Computed values

r2SCAN meta-GGA predicts that AgK3O8W2 in C2/c, #15 has a net moment per formula unit of 0.00 μB.
r2SCAN meta-GGA predicts that AsGeTh2 in R-3m, #166 has a net magnetic moment per formula unit of 0.00 μB.
r2SCAN+SOC gives F6RuTl in R-3m, #166 (remark: other calculations of this phase find no net moment) a magnetic moment of 2.99 μB/formula unit.
r2SCAN meta-GGA predicts that Ir2Mo in Pnma, #62 has a total magnetic moment of 0.00 μB/formula unit.
r2SCAN+U predicts that MnO4V in P-1, #2 has a net moment per formula unit of 0.00 μB.
r2SCAN+rVV10 predicts that AlCuSe4Sn in I-4, #82 has a total magnetic moment of 0.00 μB per formula unit.
r2SCAN meta-GGA gives AuLuO2 in P6_3/mmc, #194 a magnetic moment of 0.00 μB per formula unit.
DFT (PBEsol) gives MgNi3Si2 in P6_3/mmc, #194 a total spin moment per formula unit of 0.00 μB.
r2SCAN+rVV10 gives In2Se3 in R3m, #160 a total magnetic moment per formula unit of 0.00 μB.
r2SCAN meta-GGA gives Ca2Ni12P7 in P-6 a total spin moment of 0.00 μB/formula unit.
r2SCAN meta-GGA predicts that AuNScTi2 in P4/mmm, #123 has a net magnetic moment per formula unit of 0.00 μB.
r2SCAN+U predicts that Li4Ni5O12 in C2/c, #15 has a total spin moment per formula unit of 0.00 μB.
DFT (PBE) gives spinel Co2CuO4 a total spin moment of 1.00 μB/formula unit.
r2SCAN meta-GGA gives Al5NbSiTi in P4/mmm, #123 a magnetic moment of 0.00 μB/formula unit.
r2SCAN meta-GGA predicts that Al2Se4Zn in Pm, #6 has a total spin moment of 0.00 μB per formula unit.
r2SCAN meta-GGA predicts that C4Cr2HfTa in R-3m, #166 (remark: another spin order may be lower) has a magnetic moment per formula unit of 4.40 μB.